orthorhombic CaSnSb₂O₈ (#65) / r2SCAN / orientationally averaged effective hole mass (harmonic average): 1.671 m_e
monoclinic Sc₆GeTe₂Se₃ (#12) / r2SCAN / per-atom electron population of the occupied Sc(3d) states: 1.9 / EF-referenced center of mass of the occupied Sc 3d partial DOS: -2.91 eV / per-atom electron population of the occupied Ge(4s) states: 1.4 / EF-referenced center of mass of the occupied Ge 4s partial DOS: -8.99 eV / per-atom electron population of the occupied Ge(4p) states: 3.4 / EF-referenced center of mass of the occupied Ge 4p partial DOS: -2.41 eV
orthorhombic RbLiO (#62) / r2SCAN / bandgap pressure coefficient αP: 139 meV/GPa / calculated band-gap deformation potential dE_g/d ln V: -4.63 eV / calculated rate of change of the minimum vertical gap with the natural logarithm of volume: -4.96 eV / bulk modulus −V(∂P/∂V): 33.2 GPa
cubic ThAu₂Hg (#225), gold-197 Mössbauer spectra / r2SCAN / Au quadrupole splitting: 0.00 mm/s
VGe (P213) / HSE06 / frequency of the lowest Γ-point optical mode (negative values denote imaginary frequencies): 120.8 cm-1
tetragonal BaPdPtSb₂ (#139) / r2SCAN+rVV10 / shear elastic modulus: 36.2 GPa / Young's modulus: 95.6 GPa / transverse contraction ratio: 0.32 / density: 9.32 g/cm^3 / bulk modulus −V(∂P/∂V): 88.4 GPa / AU: 0.11
Mg2BC2 (I4/mmm) / MS1 / E_form: 0.1 eV atom⁻¹
K4TlI5 (I4/mmm) / r2SCAN+rVV10 / per-atom electron population of the occupied K(3p) states: 6.0 / mean energy of the filled potassium 3p states measured from the valence band edge: -13.12 eV / per-atom electron population of the occupied Tl(6s) states: 2.0 / mean energy of the filled thallium 6s states measured from the valence band edge: -4.02 eV / per-atom electron population of the occupied Tl(6p) states: 1.0 / per-atom electron population of the occupied I(5p) states: 5.6